First-principles data

## BaCdPb [P-6m2, No. 187]
r2SCAN results
magnetic moment: 0.00 μB per formula unit

## TiCu₆Ga₆ [Immm, No. 71]
r2SCAN results
magnetic moment: 0.00 μB per formula unit